First-principles data

| crystal | symmetry | theory | result |
|---|---|---|---|
| NbZrHfS₆ | No. 156 | PBE+D3(BJ) | cell volume (9 atoms) 184.2 Å³; volume per atom 20.47 Å³ |
| 1T-tantalum disulfide | - | rev-vdW-DF2 | cell volume 57.60 Å³; number of atoms in the cell 3; volume per atom 19.20 Å³ |
| B19 IrMo | No. 51 | r²SCAN | cell volume 59.17 Å³; number of formula units Z 2 |
| CdPbF₆ | No. 148 | r²SCAN | cell volume (hexagonal axes, Z = 3) 375.1 Å³ |
| Zr₃UN₄ | No. 13 | r²SCAN | cell volume 202.7 Å³; number of formula units Z 2 |
| ordered In₀.₅Al₀.₅P₀.₅As₀.₅ | No. 25 | GGA-PBEsol | cell volume 288.7 Å³; number of atoms in the cell 12 |
| Hg3STe2 | P63mc | LDA | cell volume (Z = 2) 369.0 Å³ |
| BeB₁₁C₃ | No. 8 | r²SCAN | cell volume 213.0 Å³; number of formula units Z 2 |
| Co8AlSi4 | R-3m | GGA-PBEsol | cell volume (hexagonal axes, 39 atoms) 409.5 Å³ |
| half-Heusler SnInLi | - | GGA-PBE | cell volume (Z = 4) 314.3 Å³; volume per atom 26.19 Å³ |
| CoTi₃Zr₃SeS | No. 174 | r²SCAN | cell volume 150.6 Å³; number of formula units Z 1; volume per atom 16.73 Å³ |
| AlB2-type calcium disilicide | No. 191 | HSE | cell volume 60.86 Å³; number of formula units Z 1 |
| lithium lutetium fluoride | No. 13 | SevenNet-0+D3(BJ) (machine-learned potential) | cell volume (Z = 2) 135.3 Å³ |
| Ni₃PtCo₃Fe | No. 115 | GGA-PBEsol | cell volume 89.05 Å³; number of formula units Z 1 |
| dimorphite (tetraarsenic trisulfide) | - | rev-vdW-DF2 | cell volume (Z = 4) 718.8 Å³; volume per atom 25.67 Å³ |
| HgMnBr6 | C2/m | rev-vdW-DF2 | cell volume (16 atoms) 450.7 Å³ |